Calculated properties

PBEsol+DMFT gives a (010)-oriented surface of lanthanum cobalt carbide LaCoC in P2<sub>1</sub>/c (film thickness 9.4 Å) a γ of 3.000 mJ/(mol K²). PBEsol+DMFT gives a (001)-oriented surface of cobalt silicide Co<sub>3</sub>Si in Cmcm (film thickness 10.9 Å) a γ of 67.40 mJ/(mol K²). PBEsol+DMFT predicts that the scandium titanium germanide ScTiGe in P4/nmm has a γ of 7.350 mJ/(mol K²). PBEsol+DMFT predicts that the lanthanum copper sulfide La<sub>2</sub>Cu<sub>2</sub>S<sub>5</sub> in P4<sub>2</sub>/m has a γ of 9.441 mJ/(mol K²). PBEsol+DMFT gives Co<sub>3</sub>GaAl<sub>2</sub> intermetallic in P4/mmm a γ of 8.004 mJ/(mol K²). PBEsol+DMFT predicts that VW intermetallic in P4/nmm has a γ of 4.866 mJ/(mol K²). PBEsol+DMFT gives HfZrMn<sub>4</sub> intermetallic in F-43m (ε_[110] = +0.5%, uniaxial) a γ of 53.148 mJ/(mol K²). PBEsol+DMFT gives the (110) surface of TiCo8 in I4/mmm (10.5 Å film) a γ of 184.23 mJ/(mol K²). PBEsol+DMFT predicts that RuPt4 in I4/m has a γ of 20.445 mJ/(mol K²). PBEsol+DMFT predicts that PdF3 in P321 has a γ of 14.112 mJ/(mol K²). PBEsol+DMFT predicts that Ti<sub>8</sub>C<sub>2</sub>N in C2/m has a γ of 24.14 mJ/(mol K²). PBEsol+DMFT gives TiRu<sub>5</sub> intermetallic in P-62m a γ of 24.024 mJ/(mol K²). PBEsol+DMFT gives a (100)-oriented surface of TaCo<sub>2</sub>Ni intermetallic in I-4m2 (film thickness 5.4 Å) a γ of 28.156 mJ/(mol K²). PBEsol+DMFT predicts that ScNi<sub>2</sub>Zn intermetallic in P4/mmm has a γ of 4.920 mJ/(mol K²). PBEsol+DMFT predicts that the palladium platinum germanide Pd<sub>3</sub>Pt<sub>3</sub>Ge<sub>8</sub> in P2/m (P2/m chemical order, 100% hetero-pairs) has a γ of 10.30 mJ/(mol K²). PBEsol+DMFT gives the cobalt silicide Co<sub>5</sub>Si in Amm2 a γ of 57.924 mJ/(mol K²). PBEsol+DMFT gives Hf<sub>3</sub>Pd<sub>2</sub>Al<sub>3</sub> intermetallic in P-62m a γ of 11.784 mJ/(mol K²). PBEsol+DMFT predicts that Ta<sub>2</sub>CoRu<sub>5</sub> intermetallic in I4/mmm (1.5 GPa) has a γ of 27.104 mJ/(mol K²). PBEsol+DMFT predicts that cubic perovskite PbMoO<sub>3</sub> has a γ of 8.160 mJ/(mol K²). PBEsol+DMFT predicts that Mo<sub>2</sub>Pd<sub>3</sub>Au<sub>3</sub> intermetallic in Pmmn (SL with (m, n) = (2, 2)) has a γ of 40.888 mJ/(mol K²). PBEsol+DMFT gives Co<sub>6</sub>SiSb in P4/mmm a γ of 62.320 mJ/(mol K²). PBEsol+DMFT gives the palladium sulfide PdS<sub>2</sub> in Pnnm a γ of 4.320 mJ/(mol K²). PBEsol+DMFT predicts that TaRuCoAl intermetallic in Pmmm (in the TaRuCoCu lattice) has a γ of 5.560 mJ/(mol K²). PBEsol+DMFT gives RuCo<sub>4</sub>NiIn<sub>2</sub> intermetallic in R-3m a γ of 154.72 mJ/(mol K²).